Simulation summary

DFT-r2SCAN predicts that hexagonal Cu6 Ge1 S8 W1 in P6<sub>3</sub>mc, No. 186 (at 300 K) has a lattice thermal conductivity (κ<sub>l</sub>) along [100] of 6.6 W/mK, a lattice thermal conductivity along the b axis of 6.6 W/mK and a lattice part of the thermal conductivity along c of 5.0 W/mK.
r2SCAN+rVV10 gives tetragonal In2 Mg1 S4 in I-42m, No. 121 (at 600 K) a lattice thermal conductivity (κ<sub>l</sub>) along [100] of 4.0 W/mK, a lattice thermal conductivity along the b axis of 4.0 W/mK and a lattice part of the thermal conductivity along c of 2.7 W/mK.
r2SCAN+U predicts that triclinic Bi1 Mn1 O5 P1 in P-1, No. 2 (at 600 K) has a lattice thermal conductivity (κ<sub>l</sub>) along [100] of 1.7 W/mK, a lattice thermal conductivity along the b axis of 1.4 W/mK and a lattice part of the thermal conductivity along c of 1.7 W/mK.
r2SCAN+rVV10 gives cubic Cr4 Ge1 Te8 in F-43m, No. 216 (at 600 K) (remark: metallic, and in good metals electrons carry most of the heat; the lattice part leaves out scattering by electrons, so may be too high) a lattice heat conductivity of 2.3 W/mK, a κ<sub>L</sub> (isotopically pure) of 2.3 W/mK, a lattice thermal conductivity at a grain size of 100 nm of 1.5 W/mK, a thermal diffusivity of the lattice of 1.5 mm²/s, a volumetric specific heat at constant volume of 1.48 MJ/(m³ K) and an anharmonic linewidth/frequency (heat-capacity-weighted, %) of 2.1.
r2SCAN+rVV10 gives SrAl2Te2Se2 in Cccm (at 600 K) a lattice heat conductivity of 0.62 W/mK, a κ<sub>L</sub> (isotopically pure) of 0.62 W/mK, a lattice thermal conductivity at a grain size of 100 nm of 0.55 W/mK, a thermal diffusivity of the lattice of 0.46 mm²/s, a volumetric specific heat at constant volume of 1.35 MJ/(m³ K) and an anharmonic linewidth/frequency (heat-capacity-weighted, %) of 5.9.
DFT-r2SCAN predicts that orthorhombic K2 Pd1 S2 in Immm, No. 71 (at 600 K) has a lattice heat conductivity of 1.7 W/mK, a κ<sub>L</sub> (isotopically pure) of 1.7 W/mK, a lattice thermal conductivity at a grain size of 100 nm of 1.5 W/mK, a thermal diffusivity of the lattice of 1.0 mm²/s, a volumetric specific heat at constant volume of 1.69 MJ/(m³ K) and an anharmonic linewidth/frequency (heat-capacity-weighted, %) of 4.9.
r2SCAN+U predicts that orthorhombic Ba1 F5 Ni1 in P2<sub>1</sub>2<sub>1</sub>2<sub>1</sub>, No. 19 (at 300 K) has a lattice thermal conductivity (κ<sub>l</sub>) along [100] of 1.5 W/mK, a lattice thermal conductivity along the b axis of 1.6 W/mK and a lattice part of the thermal conductivity along c of 1.6 W/mK.
DFT-r2SCAN gives Tm2S3 in R-3c (at 300 K) a lattice heat conductivity of 6.2 W/mK, a κ<sub>L</sub> (isotopically pure) of 6.2 W/mK, a lattice thermal conductivity at a grain size of 100 nm of 3.1 W/mK, a thermal diffusivity of the lattice of 3.9 mm²/s, a volumetric specific heat at constant volume of 1.59 MJ/(m³ K) and an anharmonic linewidth/frequency (heat-capacity-weighted, %) of 1.8.
DFT-r2SCAN predicts that monoclinic As2 O4 Sn1 in P2<sub>1</sub>/c, No. 14 (at 300 K) has a lattice heat conductivity of 0.98 W/mK, a κ<sub>L</sub> (isotopically pure) of 0.98 W/mK, a lattice thermal conductivity at a grain size of 100 nm of 0.85 W/mK, a thermal diffusivity of the lattice of 0.51 mm²/s, a volumetric specific heat at constant volume of 1.94 MJ/(m³ K) and an anharmonic linewidth/frequency (heat-capacity-weighted, %) of 4.6.
r2SCAN+rVV10 gives alpha-Hg<sub>2</sub>MoO<sub>4</sub> in C2/c, No. 15 (at 600 K) a lattice thermal conductivity (κ<sub>l</sub>) along [100] of 1.2 W/mK, a lattice thermal conductivity along the b axis of 0.62 W/mK and a lattice part of the thermal conductivity along c of 1.3 W/mK.
DFT-r2SCAN predicts that tetragonal Hg1 Mg1 S2 in I-42d, No. 122 (at 300 K) has a lattice thermal conductivity (κ<sub>l</sub>) along [100] of 1.1 W/mK, a lattice thermal conductivity along the b axis of 1.1 W/mK and a lattice part of the thermal conductivity along c of 1.2 W/mK.
DFT-r2SCAN predicts that monoclinic Ba4 O12 Ru3 Yb1 in Cm, No. 8 (at 300 K) has a lattice heat conductivity of 2.1 W/mK, a κ<sub>L</sub> (isotopically pure) of 2.1 W/mK, a lattice thermal conductivity at a grain size of 100 nm of 1.7 W/mK, a thermal diffusivity of the lattice of 0.87 mm²/s, a volumetric specific heat at constant volume of 2.37 MJ/(m³ K) and an anharmonic linewidth/frequency (heat-capacity-weighted, %) of 2.3.
r2SCAN+U gives rhombohedral Ca1 F6 Ni1 in R-3, No. 148 (at 300 K) a lattice heat conductivity of 1.4 W/mK, a κ<sub>L</sub> (isotopically pure) of 1.4 W/mK, a lattice thermal conductivity at a grain size of 100 nm of 1.3 W/mK, a thermal diffusivity of the lattice of 0.53 mm²/s, a volumetric specific heat at constant volume of 2.59 MJ/(m³ K) and an anharmonic linewidth/frequency (heat-capacity-weighted, %) of 7.8.
DFT-r2SCAN gives monoclinic Ba1 O10 Sc2 Si3 in P2<sub>1</sub>/m, No. 11 (at 600 K) a lattice heat conductivity of 2.5 W/mK, a κ<sub>L</sub> (isotopically pure) of 2.5 W/mK, a lattice thermal conductivity at a grain size of 100 nm of 2.1 W/mK, a thermal diffusivity of the lattice of 0.84 mm²/s, a volumetric specific heat at constant volume of 2.93 MJ/(m³ K) and an anharmonic linewidth/frequency (heat-capacity-weighted, %) of 3.4.
DFT-r2SCAN gives Sr2YBiO6 in P21/c (at 600 K) a lattice thermal conductivity (κ<sub>l</sub>) along [100] of 1.9 W/mK, a lattice thermal conductivity along the b axis of 1.8 W/mK and a lattice part of the thermal conductivity along c of 1.9 W/mK.
r2SCAN+U gives rhombohedral Mg2 Mn1 O6 Sn1 in R3, No. 146 (at 600 K) a lattice thermal conductivity (κ<sub>l</sub>) along [100] of 6.2 W/mK, a lattice thermal conductivity along the b axis of 6.2 W/mK and a lattice part of the thermal conductivity along c of 6.5 W/mK.